Compound & Symmetry & System & Method & Calculated band gap [eV] & observed \\
\hline
Zn2SeTe & P-4m2 & -3.6% biaxial strain in the (001) plane & GW (G₀W₀@PBE) & 1.78 & unstrained ZnSe0.5Te0.5 (alloy, F-43m): band gap = 2.3 eV \\